According to PBE, Ta3Nb2C5 (C2/m) has a volume of the conventional unit cell of 224.9 Å³ and a number of formula units Z of 2. According to PBE, InGaSbAs (No. 160) has a volume of the unit cell (hexagonal axes) of 361.2 Å³ and a number of formula units Z of 3. At the MACE-MPA-0 (machine-learned potential) level, C40 vanadium disilicide (No. 180) shows a unit-cell volume of 113.6 Å³ and a number of atoms in the cell of 9. At the r2SCAN+rVV10 level, Ba2H2Te (No. 139) shows a volume of the conventional unit cell of 264.5 Å³, a number of formula units Z of 2 and a volume per atom of 26.45 Å³. At the PBEsol level, Sc2HfZr3Al6 (No. 1) (remark: doubtful: it relaxed to a cell whose proportions differ from the given one's by over 8%) shows a volume of the conventional unit cell of 448.6 Å³ and a number of atoms in the cell of 24. According to MACE-MPA-0 (machine-learned potential), Ba4MgZr5O15 (Cmmm) has a unit cell volume of 756.6 Å³ and a number of atoms in the cell of 50. At the LDA level, ZrNbC2 (No. 166) shows a volume of the conventional unit cell (hexagonal axes, 12 atoms) of 140.1 Å³. At the PBEsol level, La3In4Ge2 (No. 12) shows a unit cell volume of 479.0 Å³, a number of formula units Z of 2 and a volume per atom of 26.61 Å³. According to r2SCAN+D3(BJ), Zr4P2Se3S (Pm) has a unit cell volume (10 atoms) of 219.2 Å³. At the r2SCAN+rVV10 level, Li4CuCl5 (No. 139) shows a cell volume V (20 atoms) of 326.6 Å³ and a volume per atom of 16.33 Å³. At the r2SCAN+rVV10 level, LiClO4 (Pnma) shows a cell volume of 273.8 Å³ and a number of formula units Z of 4. According to r2SCAN, Sc4Ag2MgCu (Amm2) has a cell volume V (16 atoms) of 318.0 Å³ and a volume per atom of 19.88 Å³. At the PBEsol+D3(BJ) level, PbSi2CGe2 (No. 156) shows a unit cell volume (Z = 1) of 119.9 Å³. According to MACE-MPA-0 (machine-learned potential), Nb2Se5 (No. 139) has a cell volume V of 567.8 Å³ and a number of formula units Z of 2. According to r2SCAN, Mg3NF3 (No. 221) has a conventional cell volume (7 atoms) of 74.41 Å³. According to LDA+SOC, Fr2KYCl6 (Fm-3m) has a unit cell volume of 1279 Å³ and a number of formula units Z of 4. At the revTPSS level, LiZr2Mo (No. 123) (remark: doubtful: it relaxed to a cell whose proportions differ from the given one's by over 8%) shows a unit cell volume (Z = 1) of 75.99 Å³ and a volume per atom of 19.00 Å³. According to PBEsol, RbAlPBr (No. 9) has a conventional cell volume (16 atoms) of 498.5 Å³. At the r2SCAN level, perovskite KTO shows a unit cell volume (Z = 1) of 63.55 Å³. At the PBE level, Ca2ZnN2 (No. 139) shows a cell volume (Z = 2) of 162.7 Å³. According to r2SCAN, Ni2AuSn (No. 131) has a unit cell volume of 232.0 Å³ and a number of formula units Z of 4. At the MS0 level, InAl4N5 (R3m) shows a volume of the unit cell (hexagonal axes, 30 atoms) of 341.7 Å³. At the GFN1-xTB (tight binding) level, 2H-niobium disulfide (remark: doubtful: it relaxed to a cell whose proportions differ from the given one's by over 8%) shows a unit cell volume of 97.49 Å³, a number of atoms in the cell of 6 and a volume per atom of 16.25 Å³. At the r2SCAN level, RbNaSmTaO5 (No. 129) shows a unit cell volume (18 atoms) of 271.8 Å³. At the r2SCAN level, antiperovskite Sr3SnO shows a volume of the conventional unit cell of 136.8 Å³ and a number of formula units Z of 1. According to r2SCAN, Cs6CdGeSb4 (No. 11) has a volume of the unit cell (Z = 2) of 1200 Å³. According to PET-OMat-S (machine-learned potential), GeTa2Se4 (No. 12) has a volume of the unit cell (14 atoms) of 305.9 Å³. At the r2SCAN+D3(BJ) level, W2Mo2S7Se (Pm) shows a unit cell volume of 219.0 Å³ and a number of atoms in the cell of 12. At the PBE level, PbGeSSe (No. 25) shows a cell volume of 106.9 Å³ and a number of atoms in the cell of 4. At the r2SCAN level, CsNF6 (No. 166) shows a unit cell volume (hexagonal axes, Z = 3) of 384.2 Å³ and a volume per atom of 16.01 Å³. According to LDA, 2H-tin disulfide (No. 164) (remark: doubtful: it relaxed to a cell whose proportions differ from the given one's by over 8%) has a volume of the unit cell (3 atoms) of 64.78 Å³. According to optB86b-vdW, ScCuS2 (No. 166) has a conventional cell volume (hexagonal axes, 12 atoms) of 258.2 Å³ and a volume per atom of 21.52 Å³.